Simulation summary

With GFN1-xTB (tight binding), we obtain for rock-salt GaN (space group Fm-3m) a cell volume of 87.80 Å³ and a number of atoms in the cell of 8.
With DFT (PBEsol), we obtain for Ag2SnSTe2 (space group #156) a unit cell volume of 139.7 Å³ and a number of atoms in the cell of 6.
Calculations on ScNi2Al (space group Fm-3m) with MACE-MPA-0 (machine-learned potential) yield a unit cell volume of 222.3 Å³ and a number of atoms in the cell of 16.
Calculations on FeCo4Ni (space group P-6) with r2SCAN meta-GGA yield a conventional cell volume of 64.80 Å³ and a number of formula units Z of 1.
Calculations on Ti2VZn (space group P4/mmm) with r2SCAN meta-GGA yield a unit-cell volume (Z = 1) of 61.12 Å³ and a volume per atom of 15.28 Å³.
Calculations on Pd6AuLi (space group #123) with PET-MAD-S 1.6 (machine-learned potential) yield a unit cell volume of 119.6 Å³ and a number of formula units Z of 1.
Calculations on beta-calcium chromite with r2SCAN+U yield a unit cell volume of 287.0 Å³, a number of atoms in the cell of 28 and a volume per atom of 10.25 Å³.
With DFT (PBEsol), we obtain for LaRu2Ge2 (space group #139) a unit cell volume (Z = 2) of 183.3 Å³.
With PET-OMAD-S (machine-learned potential), we obtain for Zr3NiO (space group #63) a cell volume V of 311.8 Å³ and a number of formula units Z of 4.
With HISS, we obtain for InGa3AsSb3 (space group #156) a conventional cell volume (8 atoms) of 226.5 Å³ and a volume per atom of 28.31 Å³.
With r2SCAN meta-GGA, we obtain for Hf2ZrCN2 (space group #107) a volume of the unit cell (12 atoms) of 144.7 Å³.
With PBEsol+D3(BJ), we obtain for Mg2CdZnS4 (space group #160) a volume of the unit cell (hexagonal axes, 24 atoms) of 518.5 Å³ and a volume per atom of 21.60 Å³.
With HSE06 hybrid DFT, we obtain for lead palladium oxide (space group #74) a cell volume (16 atoms) of 243.5 Å³.
With DFT (PBE), we obtain for molybdenum pentachloride (space group #12) a unit cell volume (24 atoms) of 793.9 Å³ and a volume per atom of 33.08 Å³.
With DFT (PBEsol), we obtain for Ca2Zn3La (space group #123) a unit cell volume (6 atoms) of 144.3 Å³.
With HSE06 hybrid DFT, we obtain for CsPS2 (space group #166) a cell volume V (hexagonal axes) of 283.5 Å³ and a number of formula units Z of 3.
With PET-OMat-S (machine-learned potential), we obtain for Cu8Ge (space group #139) a volume of the conventional unit cell (Z = 2) of 220.1 Å³.
With r2SCAN+rVV10, we obtain for shirokshinite (KNaMg2Si4O10F2) a volume of the conventional unit cell of 474.2 Å³ and a number of formula units Z of 2.
With BLYP, we obtain for Pb5SSeTe3 (space group #107) a unit-cell volume of 740.0 Å³ and a number of formula units Z of 2.
Calculations on NaMgAs (space group #129) with HSE06 hybrid DFT yield a conventional cell volume of 137.2 Å³ and a number of formula units Z of 2.
Calculations on BaPt3Cu2 (space group P6/mmm) with OFR2 yield a volume of the conventional unit cell of 106.2 Å³, a number of atoms in the cell of 6 and a volume per atom of 17.71 Å³.
Calculations on CaCoSn3 (space group #221) with r2SCAN meta-GGA yield a cell volume (5 atoms) of 124.5 Å³.
Calculations on NbSTe (space group R3m) with DFT-LDA yield a cell volume (hexagonal axes, 9 atoms) of 198.4 Å³.
With mBEEF, we obtain for MgAu2Sn (space group #225) a unit-cell volume of 299.5 Å³ and a number of formula units Z of 4.
With r2SCAN meta-GGA, we obtain for ZnVO2(PO4) (space group P1) a unit cell volume (Z = 1) of 132.2 Å³ and a volume per atom of 14.69 Å³.
Calculations on lithium hexafluorotitanate (space group #162) with r2SCAN meta-GGA yield a unit-cell volume of 90.43 Å³ and a number of atoms in the cell of 9.
Calculations on Ti5Ge (space group #63) with r2SCAN meta-GGA yield a unit cell volume (Z = 8) of 788.6 Å³ and a volume per atom of 16.43 Å³.
With r2SCAN+rVV10, we obtain for Ba2TaNbO6 (space group #225) a unit cell volume (40 atoms) of 547.0 Å³.
With HSE06 hybrid DFT, we obtain for monoclinic Cu2SiS3 a unit cell volume of 424.6 Å³ and a number of atoms in the cell of 24.
With BEEF-vdW, we obtain for Bi4TeSe5 (space group #8) a cell volume of 658.8 Å³ and a number of formula units Z of 2.
With SevenNet-l3i5 (machine-learned potential), we obtain for TiPtO4 (space group #109) a unit cell volume (Z = 4) of 267.4 Å³.
Calculations on TiSnO4 (space group Cmmm) with PET-OMat-S (machine-learned potential) yield a unit-cell volume of 140.0 Å³ and a number of formula units Z of 2.